PdNb$_2$Ti$_6$ [P$\bar{1}$]
functional: r2SCAN
volume of the conventional unit cell (18 atoms): 304.9 Å³